Simulation summary

ZnSO4·H2O (C2/c); r2SCAN; electric field gradient V<sub>zz</sub> at Zn 2.38 ×10²¹ V/m²; zinc electric field gradient (EFG) asymmetry parameter 0.28; absolute value of eQV_zz/h at the zinc nucleus 7.01 MHz; highest-frequency Zn NQR line 2.07 MHz; electric field gradient V<sub>zz</sub> at H 3.11 ×10²¹ V/m²; hydrogen electric field gradient (EFG) asymmetry parameter 0.07
Li2 O8 Ti1 V3 (R-3m, No. 166); r2SCAN+U; electric field gradient V<sub>zz</sub> at Li -0.02 ×10²¹ V/m²; electric field gradient V<sub>zz</sub> at Ti -1.30 ×10²¹ V/m²; titanium electric field gradient (EFG) asymmetry parameter 0.00; absolute value of eQV_zz/h at the titanium nucleus 7.74 MHz; highest-frequency Ti NQR line 1.66 MHz; electric field gradient V<sub>zz</sub> at V -7.37 ×10²¹ V/m²
Ca1 Dy1 H6 Re1 (F-43m, No. 216); r2SCAN; electric field gradient V<sub>zz</sub> at Ca 0.00 ×10²¹ V/m²; electric field gradient V<sub>zz</sub> at Dy 0.00 ×10²¹ V/m²; electric field gradient V<sub>zz</sub> at Re 0.00 ×10²¹ V/m²; electric field gradient V<sub>zz</sub> at H 0.89 ×10²¹ V/m²; hydrogen electric field gradient (EFG) asymmetry parameter 0.02; absolute value of eQV_zz/h at the hydrogen nucleus 0.062 MHz
Cu1 In2 S2 Se2 (C2, No. 5); r2SCAN+rVV10; electric field gradient V<sub>zz</sub> at S -8.18 ×10²¹ V/m²; sulfur electric field gradient (EFG) asymmetry parameter 0.38; absolute value of eQV_zz/h at the sulfur nucleus 13.7 MHz; highest-frequency S NQR line 7.03 MHz
La1 Mg4 Si2 (P4<sub>2</sub>/mnm, No. 136); r2SCAN; electric field gradient V<sub>zz</sub> at La 4.23 ×10²¹ V/m²; lanthanum electric field gradient (EFG) asymmetry parameter 0.14; absolute value of eQV_zz/h at the lanthanum nucleus 21.1 MHz; highest-frequency La NQR line 4.50 MHz; electric field gradient V<sub>zz</sub> at Mg -0.44 ×10²¹ V/m²; magnesium electric field gradient (EFG) asymmetry parameter 0.24
YNi2As2 (P4/nmm); r2SCAN; electric field gradient V<sub>zz</sub> at Y 0.15 ×10²¹ V/m²; yttrium electric field gradient (EFG) asymmetry parameter 0.00
B1 Ir2 Ni1 Sc1 (P4/mmm, No. 123); r2SCAN; electric field gradient V<sub>zz</sub> at Sc -1.99 ×10²¹ V/m²; scandium electric field gradient (EFG) asymmetry parameter 0.00; absolute value of eQV_zz/h at the scandium nucleus 10.6 MHz; highest-frequency Sc NQR line 2.27 MHz; electric field gradient V<sub>zz</sub> at Ni 4.03 ×10²¹ V/m²; nickel electric field gradient (EFG) asymmetry parameter 0.00
Ca1 La2 Mn1 O6 (R-3, No. 148); r2SCAN+U; electric field gradient V<sub>zz</sub> at Ca 2.65 ×10²¹ V/m²; calcium electric field gradient (EFG) asymmetry parameter 0.00; absolute value of eQV_zz/h at the calcium nucleus 2.61 MHz; highest-frequency Ca NQR line 0.559 MHz; electric field gradient V<sub>zz</sub> at La 13.9 ×10²¹ V/m²; lanthanum electric field gradient (EFG) asymmetry parameter 0.00
Cl9 Mn2 Ni1 Tl3 (P-3m1, No. 164); r2SCAN+U; electric field gradient V<sub>zz</sub> at Ni -0.009 ×10²¹ V/m²; nickel electric field gradient (EFG) asymmetry parameter 0.00; absolute value of eQV_zz/h at the nickel nucleus 0.034 MHz; highest-frequency Ni NQR line 0.017 MHz; electric field gradient V<sub>zz</sub> at Mn -0.064 ×10²¹ V/m²; manganese electric field gradient (EFG) asymmetry parameter 0.00
Bi2TaO5F (Pca21); r2SCAN; electric field gradient V<sub>zz</sub> at Ta 18.6 ×10²¹ V/m²; tantalum electric field gradient (EFG) asymmetry parameter 0.24; absolute value of eQV_zz/h at the tantalum nucleus 1427 MHz; highest-frequency Ta NQR line 304 MHz; electric field gradient V<sub>zz</sub> at F 2.22 ×10²¹ V/m²; fluorine electric field gradient (EFG) asymmetry parameter 0.14
LiZrSe2 (P-3m1); r2SCAN; electric field gradient V<sub>zz</sub> at Li -0.04 ×10²¹ V/m²; electric field gradient V<sub>zz</sub> at Zr -3.90 ×10²¹ V/m²; zirconium electric field gradient (EFG) asymmetry parameter 0.00; absolute value of eQV_zz/h at the zirconium nucleus 16.6 MHz; highest-frequency Zr NQR line 4.97 MHz; electric field gradient V<sub>zz</sub> at Se 1.14 ×10²¹ V/m²
Ba1 Ga2 In1 Ru1 (P4/mmm, No. 123); r2SCAN; electric field gradient V<sub>zz</sub> at Ga -20.1 ×10²¹ V/m²; gallium electric field gradient (EFG) asymmetry parameter 0.07; absolute value of eQV_zz/h at the gallium nucleus 83.2 MHz; highest-frequency Ga NQR line 41.6 MHz
C<sub>7</sub>H<sub>8</sub>CuIN<sub>2</sub>O<sub>2</sub> (P-1, No. 2); r2SCAN+rVV10; electric field gradient V<sub>zz</sub> at Cu -5.83 ×10²¹ V/m²; copper electric field gradient (EFG) asymmetry parameter 0.12; absolute value of eQV_zz/h at the copper nucleus 31.0 MHz; highest-frequency Cu NQR line 15.5 MHz; electric field gradient V<sub>zz</sub> at I 26.3 ×10²¹ V/m²; iodine electric field gradient (EFG) asymmetry parameter 0.45
Au1 Ba3 Zn1 (P2<sub>1</sub>/m, No. 11); r2SCAN; electric field gradient V<sub>zz</sub> at Zn -4.25 ×10²¹ V/m²; zinc electric field gradient (EFG) asymmetry parameter 0.99; absolute value of eQV_zz/h at the zinc nucleus 12.5 MHz; highest-frequency Zn NQR line 3.32 MHz
Cs3 K1 O6 (R-3c, No. 167); r2SCAN; electric field gradient V<sub>zz</sub> at Cs -7.21 ×10²¹ V/m²; cesium electric field gradient (EFG) asymmetry parameter 0.74; absolute value of eQV_zz/h at the cesium nucleus 0.598 MHz; highest-frequency Cs NQR line 0.121 MHz; electric field gradient V<sub>zz</sub> at K -0.85 ×10²¹ V/m²; potassium electric field gradient (EFG) asymmetry parameter 0.00
Y2Pd4InSn (P-3m1); r2SCAN; electric field gradient V<sub>zz</sub> at Sn 14.4 ×10²¹ V/m²; tin electric field gradient (EFG) asymmetry parameter 0.00
Ag1 C2 Na1 (P4/mmm, No. 123); r2SCAN; electric field gradient V<sub>zz</sub> at C -4.74 ×10²¹ V/m²; carbon electric field gradient (EFG) asymmetry parameter 0.00
Ba2 Bi2 In2 P1 (C2/m, No. 12); r2SCAN+rVV10; electric field gradient V<sub>zz</sub> at Ba 2.70 ×10²¹ V/m²; barium electric field gradient (EFG) asymmetry parameter 0.33; absolute value of eQV_zz/h at the barium nucleus 15.4 MHz; highest-frequency Ba NQR line 7.86 MHz; electric field gradient V<sub>zz</sub> at In -4.52 ×10²¹ V/m²; indium electric field gradient (EFG) asymmetry parameter 0.22
Cl8 Hg1 Mn3 (R-3m, No. 166); r2SCAN+U+rVV10; electric field gradient V<sub>zz</sub> at Mn 0.91 ×10²¹ V/m²; manganese electric field gradient (EFG) asymmetry parameter 0.79; absolute value of eQV_zz/h at the manganese nucleus 7.30 MHz; highest-frequency Mn NQR line 2.00 MHz
Ba2 Bi4 Cd1 Li3 (P-4m2, No. 115); r2SCAN+rVV10; electric field gradient V<sub>zz</sub> at Ba 2.56 ×10²¹ V/m²; barium electric field gradient (EFG) asymmetry parameter 0.93; absolute value of eQV_zz/h at the barium nucleus 14.6 MHz; highest-frequency Ba NQR line 8.29 MHz; electric field gradient V<sub>zz</sub> at Cd 0.29 ×10²¹ V/m²; cadmium electric field gradient (EFG) asymmetry parameter 0.00
Cl6 Cs1 Hg2 Li1 (R-3, No. 148); r2SCAN+rVV10; electric field gradient V<sub>zz</sub> at Cs -7.87 ×10²¹ V/m²; cesium electric field gradient (EFG) asymmetry parameter 0.00; absolute value of eQV_zz/h at the cesium nucleus 0.652 MHz; highest-frequency Cs NQR line 0.140 MHz; electric field gradient V<sub>zz</sub> at Li -0.009 ×10²¹ V/m²; lithium electric field gradient (EFG) asymmetry parameter 0.01
Ag1 F1 S1 Sr1 (P4/nmm, No. 129); r2SCAN; electric field gradient V<sub>zz</sub> at S 3.70 ×10²¹ V/m²; sulfur electric field gradient (EFG) asymmetry parameter 0.00; absolute value of eQV_zz/h at the sulfur nucleus 6.21 MHz; highest-frequency S NQR line 3.11 MHz; electric field gradient V<sub>zz</sub> at F 0.66 ×10²¹ V/m²; fluorine electric field gradient (EFG) asymmetry parameter 0.00
V8Zn2C3N3 (P-3m1); r2SCAN; electric field gradient V<sub>zz</sub> at Zn -7.02 ×10²¹ V/m²; zinc electric field gradient (EFG) asymmetry parameter 0.06; absolute value of eQV_zz/h at the zinc nucleus 20.7 MHz; highest-frequency Zn NQR line 6.21 MHz
Co2 Hf1 In1 (P4/mmm, No. 123); r2SCAN; electric field gradient V<sub>zz</sub> at Co -2.70 ×10²¹ V/m²; cobalt electric field gradient (EFG) asymmetry parameter 0.00; absolute value of eQV_zz/h at the cobalt nucleus 27.4 MHz; highest-frequency Co NQR line 5.87 MHz; electric field gradient V<sub>zz</sub> at Hf 9.25 ×10²¹ V/m²; hafnium electric field gradient (EFG) asymmetry parameter 0.00